DFT results

1. LaPt2 (110)/AlP (110) interface: r2SCAN+rVV10 shortest distance across 2.33 Å, interface dipole -1.50 eV
2. A7 antimony(10-11), terminated by Sb over Sb: r2SCAN+rVV10 surface energy 0.58 J/m2
3. hafnium aluminum silicide (Hf2AlSi) in P21/m, No. 11: r2SCAN meta-GGA nearest neighbours (Al–Si) 2.47 Å, nearest neighbours (Hf–Si) 2.72 Å
4. PrMnSi2 in Cmcm: r2SCAN meta-GGA states at the Fermi level 0.32 per eV per atom
5. cadmium aluminate (CdAl2O4) in R-3, No. 148: r2SCAN meta-GGA density 4.09 g/cm³, energy above competing phases 14 meV/atom, cohesive energy 5.51 eV/atom
6. cesium rubidium bromide (CsRb5Br6) in C2/m, No. 12: r2SCAN+rVV10 shifted to the HSE06 gap refractive index at long wavelengths 1.60, electronic permittivity 2.57, refractive index at 589 nm 1.63, birefringence at long wavelengths 0.000, birefringence at 589 nm 0.000, Abbe number 38
7. PbCd3S2Te2 in P3m1, No. 156, constrained to the HgCd3S2Te2 lattice: r2SCAN meta-GGA lowest optical phonon at the zone centre (negative if imaginary) -25.66 cm⁻¹
8. thallium uranium tin sulfide (Tl2USnS4) in P2/m, No. 10: r2SCAN+rVV10 energy above hull 26 meV/atom, cohesive energy 4.28 eV/atom, density 6.93 g/cm³
9. FeP2 (101)/cubic CdS (100) interface: r2SCAN+rVV10 work of separation 1.62 J/m², shortest distance across 2.10 Å, interface dipole -1.34 eV
10. Li-Hf-Pt-Al compound LiHfPtAl in F-43m, No. 216, (310) facet: r2SCAN meta-GGA work function 3.80 eV
11. Ca-La-Rh compound CaLa3Rh in Pm-3m, No. 221: r2SCAN meta-GGA wavelength (dip in reflectance) 390 nm, reflectance (dip in reflectance) 38 %
12. Ag2CO3 in P21/m: r2SCAN meta-GGA electronic permittivity 4.23, ionic permittivity 8.25, refractive index 2.06, birefringence 0.181, reflectance below the gap 0.120, electronic polarisability 9.29 Å³ per formula unit
13. potassium cobalt formate (KCo(HCO2)3) in C2/c, No. 15: r2SCAN+U other spins edge below the valence band top 0.12 eV, other spins edge above the conduction band bottom 0.89 eV
14. Ba-Ca-Mg-Cu compound BaCa2MgCu in P4/mmm, No. 123: r2SCAN meta-GGA resistivity times mean free path along worst axis 28.7 ×10⁻¹⁶ Ω m², spin polarisation of current -18 %
15. francium thallium indium chloride (Fr2TlInCl6) in Fm-3m, No. 225: r2SCAN+rVV10 mean Bader basin volume (Fr) 45.6 Å³, mean Bader basin volume (Tl) 28.2 Å³, mean Bader basin volume (In) 13.4 Å³, mean Bader basin volume (Cl) 33.4 Å³
16. MnPtGeO6 in P-31c, No. 163: r2SCAN+U net magnetic moment 0.33 μB/atom